First-principles data

formula  symmetry  system  method  remark  calculated band gap [eV]  experiment
K₂Te₃  No. 62  -  HSE  -  1.26  -
Ca4RhZn3  Pmm2  -  r²SCAN  -  0.00  -
ZnAlPS  Pmn21  -  HSE  -  2.93  -
Sr2Ni2Ru2Si3Ge  C2  -  r²SCAN  -  0.00  -
Co₂Ni₂GaHg₃  No. 69  -  GGA-PBEsol  -  0.00  -
C₄H₆O₂S₂  No. 2  -  RS-DDH+SOC  -  5.09  -
ScCrAs₂  No. 166  -  r²SCAN  -  0.00  -
brookite TiO₂  No. 61  uniaxial strain ∥ [001]: -0.8%  M05-2X  -  7.36  unstrained TiO2 (brookite, Pbca): band gap = 3.2 eV (approximate)
CsHgCdF₆  No. 12  -  HSE  -  1.91  -
Ti₅MoN₆  No. 12  -  HSE  -  0.00  -
CaInI₃  No. 63  -  GW (G0W0@HSE06)  -  4.48  -
TiCuZn₇Al₇P₈S₈  No. 160  -  r²SCANh  -  1.42  -
CaMg₅As₄  No. 164  ε_biax = -4.5% in the (10-10) plane, all other strains zero  r²SCAN  -  1.23  -
Zr₄HfTaMo₂C₈  No. 12  +1% (001) biaxial strain  r²SCAN  -  0.00  -
BeZnGe₂As₄  No. 82  sheared by +6.75% between the [100] and [001] axes  GGA-PBEsol  doubtful: the gap is so narrow that the bands may be crossed or inverted  0.11  -
GeSe₂  No. 60  -  HSE  -  0.00  GeSe2 (amorphous): optical gap = 2.2 eV (optical absorption)
TbMgAg  No. 189  -  r²SCAN  4f levels left out  0.00  -
As4Te3  R-3m  -0.8% biaxial strain in the (0001) plane  HSE  -  0.00  -
SrPt  No. 63  -  r²SCAN  -  0.00  -
Fe₂Zn  No. 139  -  r²SCAN  -  0.00  -
SrPb2O2Cl2  C2/m  sheet, 2 layers  r²SCAN  -  3.12  -
Ba₆MoWO₁₂  No. 148  +2% (10-10) biaxial strain  DD-PBE0  -  4.58  -
Gd16Bi15SbO48  R3  -  HSE  -  3.83  -
YTi₀.₅V₀.₅O₃  No. 62  random mixed crystal  HSE  -  1.05  -